First-principles data

Task: estimate the Stillinger-Weber (force field) result for the mercury cadmium sulfide HgCdS2 [Cm].
Answer: volume of the conventional unit cell 399.7 Å³, number of formula units Z 4 and volume per atom 24.98 Å³

Task: estimate the PBEsol result for Zr4Si4Te2SeS [Aem2].
Answer: volume of the conventional unit cell 926.5 Å³ and number of atoms in the cell 48